First-principles data

[r2SCAN meta-GGA] Mg3HfPt2 (Pmc2_1): computed band gap = 0.0 eV
[r2SCAN meta-GGA] Y2Pd3AgSn4 (P-4m2): shear modulus = 23.1 GPa, Young's modulus = 64.3 GPa, Poisson ratio = 0.39, density = 8.20 g/cm³, hydrostatic bulk modulus = 97.3 GPa, universal anisotropy index = 0.43
[HSE06 hybrid DFT] K2(NO3)(N3) (Pca2_1): computed band gap = 3.3 eV
[r2SCAN+rVV10] cubic K3Bi (Fm-3m): formation energy = -0.5 eV per atom; vs expt.: K3Bi (P63/mmc): formation enthalpy = -226.4 kJ/mol
[r2SCAN meta-GGA] MgCo2S4 (Fd-3m): electron Frohlich coupling = 0.189, electron polaron binding = 7.1 meV, electron polaron mass = 0.95 m_e, hole Frohlich coupling = 0.308, hole polaron binding = 12 meV, hole polaron mass = 2.3 m_e
[r2SCAN meta-GGA] Rb3K2OsO6 (C2/m): effective density of valence states at 300 K = 7.6e+20 per cm³, distance to the next valence band of its spin = 1.68 eV, distance to the valence top of the other spin = 1.45 eV
[r2SCAN with HSE06's shift] glassy Ge39Te33Se28 (at.%) (remark: a learned potential made the glass; this method failed a lab check: Tauc gap, between like materials): computed Tauc gap = 0.800 eV
[PBE0] Ga4BPAs4 (Imm2), (100) plane strained biaxially by +2%: computed band gap = 1.6 eV
[HSE06 hybrid DFT] Fr5AuPoO2 (P4/mmm): computed band gap = 1.6 eV
[r2SCAN + SOC] potassium hexafluorobromate (R-3m), hole-type charge carriers: Seebeck coefficient at 300 K (doping 1e+18 per cm³) = 710 μV/K, Seebeck coefficient at 300 K (doping 1e+19 per cm³) = 512 μV/K, Seebeck coefficient at 300 K (doping 1e+20 per cm³) = 317 μV/K, Seebeck coefficient at 300 K (doping 1e+21 per cm³) = 141 μV/K
[r2SCAN meta-GGA] CaLa2Sn5 (Cmcm): interband ε2 (0.5 eV) = 52, interband ε2 (0.75 eV) = 41, interband ε2 (1 eV) = 35, interband ε2 (1.25 eV) = 32, interband ε2 (1.5 eV) = 33, interband ε2 (2 eV) = 25
[phonons alone in r2SCAN, at 300 K] ScTi2N3 (Immm): mean free path of electrons at 300 K in r2SCAN, with any correction for spin-orbit coupling = 5.0 nm, phonon-limited resistivity at 300 K = 18.81 μΩ cm
[r2SCAN+rVV10 with HSE06 band edges] zinc bromide (I4_1/acd), Zn interstitial (remark: further charges may be stable): unpaired electrons (charge +2) = 0.00, unpaired electrons (charge +1) = 1, unpaired electrons (charge 0) = 0.00
[r2SCAN, against HSE06's band edges] BaSn3O4 (P-62c), Fe interstitial: defect's donor level, below the conduction-band bottom = 1.08 eV, defect's acceptor level, above the valence-band top = 2.23 eV, defect's deepest level, from the nearer band edge = 1.08 eV
[r2SCAN+rVV10] C11H11ClN5O7Re (P-1): electrons per atom (filled shells, Re 5d) = 5.8, band centre from the valence band top (filled shells, Re 5d) = -2.28 eV, electrons per atom (filled shells, C 2p) = 2.6, band centre from the valence band top (filled shells, C 2p) = -5.09 eV, electrons per atom (filled shells, O 2p) = 4.6, band centre from the valence band top (filled shells, O 2p) = -4.54 eV
[r2SCAN meta-GGA] Cu3CoS4 (I-42m): interband ε2 (0.5 eV) = 39, interband ε2 (0.75 eV) = 11, interband ε2 (1 eV) = 5.3, interband ε2 (1.25 eV) = 6.9, interband ε2 (1.5 eV) = 11, interband ε2 (2 eV) = 8.4